Calculated properties

1. Zn6Te5O (space group Pm): r2SCAN cell volume 304.7 Å³, number of formula units Z 1
2. strontium titanium ruthenium oxide (Sr2TiRuO6) (space group I4/m, tetragonal): MACE-MPA-0 (machine-learned potential) cell volume 249.4 Å³, number of atoms in the cell 20, volume per atom 12.47 Å³
3. cesium cerium praseodymium selenide (Cs2CePr2Se6) (space group C2/m, monoclinic): r²SCAN+rVV10 cell volume 811.4 Å³, number of atoms in the cell 22, volume per atom 36.88 Å³
4. Li-Ca-Ga compound LiCaGa (space group P-6m2, hexagonal): AM05 cell volume 205.0 Å³, number of atoms in the cell 9, volume per atom 22.78 Å³
5. In4AlPSb4 (space group R3m): vdW-DF-cx cell volume (hexagonal axes, 30 atoms) 973.6 Å³
6. hafnium titanium carbide (HfTi2C) (space group Cmmm, orthorhombic): r2SCAN cell volume 124.9 Å³, number of formula units Z 2, volume per atom 15.61 Å³
7. titanium niobium carbide (TiNbC2) (space group R-3m, rhombohedral): PBEsol cell volume (hexagonal axes) 125.6 Å³, number of atoms in the cell 12
8. potassium magnesium hydride (K2MgH4) (space group I4/mmm, tetragonal): HSE06 cell volume (Z = 2) 219.5 Å³, volume per atom 15.68 Å³